First-principles data

triclinic InI₇ [P-1] was studied in r2SCAN+rVV10, where its modulus of elasticity in shear equals 7 GPa and its Young's modulus equals 17 GPa.

rhombohedral CaLaAsS [R3m] was studied in r2SCAN+rVV10 shifted to the HSE06 gap, where its n(E ⊥ c) at 589 nm equals 3.29 and its c-axis refractive index at 589 nm equals 3.38.

tetragonal Y₆In₂CN [P4/mmm] was studied in SevenNet-0 (machine-learned potential), where its formation energy equals -0.81 eV atom⁻¹.

tetragonal Ca₂AlN₄ [I4/mmm] was studied in r2SCAN, where its density equals 3.102 g/cm³, its mean nearest-neighbor separation equals 2.053 Å, its lattice constant a equals 3.787 Å, its unit-cell edge length c equals 12.18 Å and its average distance from the N site to its first coordination shell equals 1.911 Å.

triclinic Ba₂Te₂SeS [P1] (-2.4% (001) biaxial strain) was studied in MS0, where its calculated minimum direct energy gap equals 0.367 eV.

Within r2SCAN+rVV10, CuScTe2 [P3m1] is found to have a volume of 25.6 Å³/atom.

Ba2MgPt4Ge3 [P-4m2] was studied in r2SCAN, where its barium 5p occupation number per atom equals 6.0, its centre of gravity of the occupied Ba 5p states with respect to the Fermi energy equals -13.27 eV, its platinum 5d occupation number per atom equals 9.2, its centre of gravity of the occupied Pt 5d states with respect to the Fermi energy equals -3.39 eV, its germanium 4s occupation number per atom equals 1.6 and its centre of gravity of the occupied Ge 4s states with respect to the Fermi energy equals -8.76 eV.

Within r2SCAN+rVV10, orthorhombic Pr₃RuCl₃ [Pnma] is found to have a praseodymium 5d occupation number per atom of 2.0, a centre of gravity of the occupied Pr 5d states with respect to the Fermi energy of -2.30 eV, a ruthenium 4d occupation number per atom of 7.4, a centre of gravity of the occupied Ru 4d states with respect to the Fermi energy of -1.79 eV, a chlorine 3p occupation number per atom of 5.4 and a centre of gravity of the occupied Cl 3p states with respect to the Fermi energy of -5.96 eV.